DFT results

| formula | symmetry | theory | unit-cell volume (3 atoms) [Å³] |
|---|---|---|---|
| trigonal KSnSb | P3m1 | PBEsol | 107.0 |